At the r2SCAN level, cubic perovskite PbTiO3 shows a calculated direct band gap of 1.965 eV.

At the N12-SX level, Ga7P4As3 (R3m) shows a calculated direct band gap of 2.146 eV.

At the r²SCANh level, SrSbS4 (#2) (biaxial ε_∥ = -1.5%, (001) plane) shows a calculated direct band gap of 1.839 eV.

At the MS0 level, Hf2N2Se (#194) (biaxial ε_∥ = +1.6%, (0001) plane) shows a calculated direct band gap of 2.031 eV.

According to HSE06, RbCaAt3 (P63/mmc) has a calculated direct band gap of 3.302 eV.

According to LDA, AlVO4 (#216) (under an applied pressure of 6 GPa) has a calculated direct band gap of 3.849 eV.

In experiments on Kr (solid, Fm-3m), the band gap is 11.7 eV (20 K, optical absorption). According to GLLB-SC, Kr (Fm-3m) has a calculated direct band gap of 12.90 eV.

At the evGW@r²SCAN level, In3Al2PSb4 (#5) (biaxial ε_∥ = +3%, (001) plane) shows a calculated direct band gap of 0.831 eV.

At the PBE0 level, Na2AgCl3 (#71) (biaxial ε_∥ = -2%, (001) plane) shows a calculated direct band gap of 5.339 eV, an E(ε) − E(0) of 2.766 meV atom⁻¹ and a half-trace of the in-plane stress tensor (compression negative) of -1.011 GPa.

According to HSE06, the (100) surface of CuCd2InS4 (I-42m) (5.6 Å film) has a calculated direct band gap of 2.473 eV.

At the r2SCAN level, Al2CS (#115) (+4.5% [001]/[110] shear strain) shows a calculated direct band gap of 1.701 eV.

At the HSE06 level, NaLaAuBi (#216) shows a calculated direct band gap of 0.588 eV.